| compound | symmetry | case | theory | remark | result |
|---|---|---|---|---|---|
| LuGaBr | P-3m1, trigonal | - | r²SCAN | - | density 7.05 g/cm³; energy above competing phases 16 meV/atom; cohesive energy 4.11 eV/atom; states at Fermi level 0.10 per eV per atom |
| ScZr5Al6 | Immm, orthorhombic | - | r²SCAN | metallic, and in good metals electrons carry most of the heat | bulk over shear modulus 1.76; longitudinal sound speed 6.19 km/s; transverse sound speed 3.52 km/s; mean sound speed 3.91 km/s; Debye temperature 435 K; minimum lattice thermal conductivity 1.0 W/(m K) |
| SrS3 | P-421m | - | r²SCAN | - | elastic constant (C11) 75.0 GPa; elastic constant (C12) 44.3 GPa; elastic constant (C13) 18.8 GPa; elastic constant (C33) 74.1 GPa; elastic constant (C44) 22.4 GPa; elastic constant (C66) 44.3 GPa |
| Sc2RuGe | P4/mmm, tetragonal | - | r²SCAN | - | reflectance (450 nm) 48 %; reflectance (550 nm) 48 %; reflectance (633 nm) 54 %; reflectance (650 nm) 54 % |
| AgIBr | P-1 | - | r2SCAN+rVV10 | - | theoretical band gap 0.93 eV |
| LaAg2InF8 | P2/m, monoclinic | - | r²SCAN | - | energy above hull 71 meV/atom; cohesive energy 4.36 eV/atom; density 5.87 g/cm³ |
| Sc8Si3AsTe4 | R-3m, rhombohedral | - | r²SCAN | - | plasma frequency 2.76 eV; rms Fermi velocity 5.68 ×10⁵ m/s; resistivity times mean free path 37.2 ×10⁻¹⁶ Ω m²; lowest plasma frequency 2.46 eV; highest plasma frequency 2.89 eV; resistivity times mean free path along best axis 34.6 ×10⁻¹⁶ Ω m² |
| MnSn(PO4)2 | P21/m, monoclinic | calculated at 600 K | r2SCAN+U | - | lattice thermal conductivity (a) 2.7 W/(m K); lattice thermal conductivity (b) 2.9 W/(m K); lattice thermal conductivity (c) 2.3 W/(m K) |